Computed values

tetragonal Mn3Ge by CHGNet 0.3.0 (machine-learned potential) (remark: not the ground state) => unit-cell volume (Z = 2) 94.31 Å³, volume per atom 11.79 Å³
hexagonal Hf6PtAl2 (space group P-62m) by r2SCAN => cell volume V (Z = 1) 181.2 Å³, volume per atom 20.13 Å³
tetragonal GeTe2 (space group I4/mcm) by HSE06 => cell volume V 332.3 Å³, number of formula units Z 4
orthorhombic NiPt2Cu3 (space group Pmmm) by HSEsol => unit-cell volume 75.89 Å³, number of formula units Z 1, volume per atom 12.65 Å³
monoclinic MgCdSn2Se4 (space group P2/m) by rev-vdW-DF2 => conventional cell volume 198.6 Å³, number of atoms in the cell 8
monoclinic Ba2SiSe3S (space group P2_1) by PBEsol => volume of the conventional unit cell (14 atoms) 399.7 Å³
trigonal Au3Bi3In2Sn (space group P3m1) by PBE => cell volume V 247.4 Å³, number of formula units Z 1, volume per atom 27.49 Å³
tetragonal SrGa2 (space group I4_1/amd) by PBEsol => conventional cell volume 297.2 Å³, number of formula units Z 4